Computed values

formula, symmetry, system, theory, result, experiment
YWN₃, No. 12, -, MS-PBEl, computed direct band gap 0.816 eV, -
Na₂UF₈, No. 139, "+3.6% biaxial strain in (001), no Poisson relaxation", PBEsol, computed direct band gap 2.798 eV, -
ZnN₆, No. 14, -, HSE06+D3(BJ), computed direct band gap 5.386 eV, -
GaScO₃, No. 160, -, GW (G₀W₀@PBE), computed direct band gap 3.407 eV, -
B₂NSb, -, "free-standing 2D crystal, biaxial in-plane strain ε = +0.75%", PBE0@PBE, computed direct band gap 1.595 eV, -
RbScGaF7, Amm2, -2.4% uniaxial strain along [001], PBEsol, computed direct band gap 4.974 eV, -
ordered Mg₀.₇₅Zn₀.₂₅O, No. 221, under 20 GPa, SCAN+rVV10, computed direct band gap 5.191 eV, -
In₆P₄SbAs, No. 21, -, HSE06, computed direct band gap 0.774 eV, -
Pb₃Ge₅Se₂Te₆, No. 8, -, sX-LDA, computed direct band gap 0.622 eV, -
ordered Cd₀.₄Zn₀.₆S, No. 44, -, PBEsol, computed direct band gap 1.487 eV, -
HfNH, No. 216, -, PBEsol, computed direct band gap 2.140 eV, -
Ba₂SrO₃, No. 71, -1.5% axial strain in the [010] direction, r2SCAN, computed direct band gap 2.427 eV, -
Zn₂OSe, No. 129, -, HSE06, computed direct band gap 1.805 eV, -
BiTeF, P63mc, -2% biaxial strain in the (0001) plane, PBE0-1/3+SOC, computed direct band gap 2.371 eV; strain energy 5.989 meV/atom; average of the two in-plane principal stresses (tension taken as positive) -1.680 GPa, -
Cs₃RbK₂As₂, No. 156, -, HSE06, computed direct band gap 0.716 eV, -
TiSnPtS₆, No. 146, under 4 GPa, r²SCAN0, computed direct band gap 2.201 eV, -
ordered PbS₀.₂₅Se₀.₇₅, No. 166, -, LDA (VWN), computed direct band gap 0.158 eV, -
Ba2AuO2I, R-3m, -, sX-LDA, computed direct band gap 3.519 eV, -
RbYTe₂, No. 166, in the unit cell of RbScTe₂, MS2, computed direct band gap 2.151 eV, -
TaCoSi, No. 216, -, WC, computed direct band gap 1.600 eV, -
OsSi₄As₄, No. 1, in the unit cell of OsSi₄P₄, HSE06, computed direct band gap 2.527 eV, -
In₃GaN₂As₂, No. 8, +0.5% (010) biaxial strain, revM11, computed direct band gap 4.131 eV, -
Ga₅PAs₃Sb, No. 44, -, HSE12s+SOC, computed direct band gap 0.994 eV; hole effective mass (harmonic mean over directions) 0.141 m_e, -
ordered Ga₀.₂Al₀.₈N, No. 87, -1.5% axial strain in the [100] direction, WC, computed direct band gap 3.812 eV, -
Na₂CdSiSe₄, No. 121, -, LDA, computed direct band gap 1.898 eV, -
SrPdF6, R-3m, "(11-20) surface, 14.5 Å film", HISS, computed direct band gap 5.250 eV, -
SrSeO4, I41/a, "(001) surface, 9.1 Å film", GW (G₀W₀@r²SCAN), computed direct band gap 7.672 eV, -
Mg₂CdZnTe₄, No. 8, "+1.5% [010] uniaxial strain, lateral dimensions fixed", r2SCAN, computed direct band gap 1.911 eV, -
hexagonal La2O3, P-3m1, "+2% uniaxial strain along [1-100], other dimensions held", HSE06, computed direct band gap 5.401 eV, "La2O3 (C-form, Ia-3): optical gap 5.6 eV (film, onset of strong absorption, UV absorption edge)"
Pd₂TeSeO₆, No. 8, -, QSGW, computed direct band gap 3.386 eV, -
AlPbO₃, No. 162, -, LDA, computed direct band gap 0.834 eV, -
Al₂BP₂As, No. 119, -1.6% (001) biaxial strain, PBEsol, computed direct band gap 0.664 eV, -